InTiS₂ (C2/m); r2SCAN; volume 21 Å³/atom
CeYbS₃ (Cmcm); HSE06; sizes of the largest moments within atomic spheres (Ce) 0.97 μB; sizes of the largest moments within atomic spheres (Yb) 0.97 μB
MgNiPt2O6 (Cmmm); r²SCAN+U; electron density of states mass 4.1 m_e; effective density of conduction states at 300 K 2.1e+20 per cm³; distance to the next conduction band 0.06 eV; hole mass 2.5 m_e; hole density of states mass 8.2 m_e; effective density of valence states at 300 K 5.9e+20 per cm³
PtAsP (P21/c); r2SCAN; plasma frequency 1.00 eV; rms Fermi velocity 3.80 ×10⁵ m/s; resistivity times mean free path 200 ×10⁻¹⁶ Ω m²; lowest plasma frequency 0.88 eV; highest plasma frequency 1.09 eV; resistivity times mean free path along best axis 176 ×10⁻¹⁶ Ω m²
Cmce Bi2TeO6(010) on P4/nmm SnO(001); r²SCAN+rVV10 with HSE06 band edges; valence offset (film less substrate) -1.49 eV; conduction offset (film less substrate) 1.23 eV
TmAlGe (Cmcm); r2SCAN; bulk modulus 92 GPa
NaHCN₂ (Pbcm), neutral nitrogen vacancy (3-fold site), 40-atom host supercell; HSE06; mean outward shift of the defect site's first shell of neighbours -0.212 Å; largest shift of a host atom 1.098 Å
Ba3Zn2Si4 (C2/m); r2SCAN; resistivity at 300 K 85 μΩ cm
RaMoN₃ (C2/m); r2SCAN; volume 17 Å³/atom
Cu3Au-type Pt₃In; r2SCAN; resistivity rise at 300 K 0.34 % per K; resistivity at 77 K 4.4 μΩ cm; resistivity of 8nm wire along best of three axes at 300 K 34 μΩ cm; current weighted mean free path at 300 K 5.6 nm; Drude lifetime at 300 K 9.2 fs; electronic thermal conductivity by Wiedemann Franz at 300 K 35 W/(m K)
Fm3̄m Co₂MnAl(100)/Pnma AlO₂H(100); r²SCAN+rVV10 with HSE06 band edges (remark: this method failed a lab check: a barrier's change between two metals on one substrate); electron barrier 2.86 eV; hole barrier 5.00 eV
MgHgTeSe (R3m); Boltzmann equation in r²SCAN+rVV10; share of the lattice thermal conductivity that is tunnelling between modes at 300 K by the Boltzmann equation in r2SCAN 5.63 %; ratio of the best direction's lattice thermal conductivity to the worst's at 300 K by the Boltzmann equation in r2SCAN 2.13; lattice thermal conductivity in its worst direction at 300 K by the Boltzmann equation in r2SCAN 0.91 W/(m K); mean width of the phonons, as a share of their frequency, at 300 K by the Boltzmann equation in r2SCAN 6.91 %; mean lattice thermal conductivity at 300 K by the Boltzmann equation in r2SCAN 1.59 W/(m K)
SrCaZn₂In₂ (P3̄m1); r2SCAN; shear modulus 33.9 GPa; Young's modulus 80.6 GPa; Poisson ratio 0.19; density 5.29 g/cm³; hydrostatic bulk modulus 41.3 GPa; universal anisotropy index 0.54
Ga₂AlCrSe₆ (C2/c); r2SCAN; nearest neighbours (Ga–Se) 2.38 Å; nearest neighbours (Al–Se) 2.52 Å; nearest neighbours (Cr–Se) 2.53 Å
HfRh4Zn2In (P4/mmm); r2SCAN; formation energy -0.7 eV/atom
Zr₃Zn₄In₂ (C2/m); r2SCAN; elastic constant (C44) 79.6 GPa; elastic constant (C55) 58.5 GPa; elastic constant (C66) 79.4 GPa; elastic constant (C15) -7.5 GPa; elastic constant (C25) 4.5 GPa; elastic constant (C35) -13.9 GPa
BaCoGa (P4/nmm); r²SCAN+rVV10; layer strain when freed 0.8 %; layer spacing in the crystal 9.20 Å; shortest contact between layers 5.03 Å
NaSn₂SbCl₈ (P2/m); r²SCAN+rVV10; electrons per atom (filled shells, Cl 3p) 5.5; band centre from the valence band top (filled shells, Cl 3p) -3.21 eV
Zr₃Ti₃GaSb₂ (P6̄2m); r2SCAN; states at Fermi level with spin-orbit coupling 0.27 per eV per atom
Cs₂Sr₂NpO₆ (C2/m); r2SCAN; volume 21 Å³/atom
CrNbS₅ (P2₁/m); r²SCAN+rVV10; plasma frequency 1.73 eV; rms Fermi velocity 3.02 ×10⁵ m/s; resistivity times mean free path 53.0 ×10⁻¹⁶ Ω m²; lowest plasma frequency 0.62 eV; highest plasma frequency 2.72 eV; resistivity times mean free path along best axis 23.2 ×10⁻¹⁶ Ω m²
MoCr7 (I4/mmm), -2% biaxial strain in the (001) plane; SCAN+rVV10; density of states within about 0.2 eV of the Fermi level 0.611 states/eV per atom; energy relative to the unstrained cell 18.34 meV/atom; mean in-plane stress, positive in tension -12.79 GPa
NbV₃O₁₀ (P4̄m2); r²SCAN+rVV10 shifted to the HSE06 gap; refractive index at 589 nm (across c) 2.46; refractive index at 589 nm (along c) 2.23
Nb₂VAuN (P4/mmm); r2SCAN; colour CIELAB (L*) 79; colour CIELAB (a*) 0.00; colour CIELAB (b*) -3; colour CIELAB (C*) 3
NdMoO4 (P21/c); HSE06; density 6.57 g/cm³; energy above competing phases 69 meV/atom
YHfCo2Zn (Imm2); r2SCAN; resistivity times mean free path along worst axis 26.6 ×10⁻¹⁶ Ω m²
LiScSe₂ (R3̄m); r2SCAN; electron effective mass 0.61 m_e
Zr₃Ge₂ (P4/mbm); r2SCAN; density 7.14 g/cm³; energy above competing phases -4 meV/atom; cohesive energy 5.85 eV/atom; states at Fermi level 0.76 per eV per atom
Co₃Ni₄ (Cmcm); r²SCAN+DMFT at 600 K with a fixed double counting; magnetic ions' share of the states at the poorer edge of the gap by DMFT, taken as 0 if there is no gap or a wide band sets it 0.00 %
TiCuBi (Pmma); r²SCAN+rVV10; magnetic moment 0.2 μB/atom
PtB2O4 (C2/c); r2SCAN; mean distance from the Pt site to its 4 nearest neighbours 2.196 Å
Ce₃SiCl₃ (Pm3̄m); r²SCAN+rVV10; magnetic moment 0.0 μB/atom